Calculated properties

Formula	Space group	Functional	Remark	Magnetic moment per formula unit [μB]
YCrO4	I41/amd	PBEsol	-	1.00
silicon arsenide	P63/mmc	r2SCAN+rVV10	-	0.00
PZO	R-3c	r²SCAN	-	0.00
Fe5SiAs	P4/mmm	PBEsol+SOC	another spin order may be lower	8.90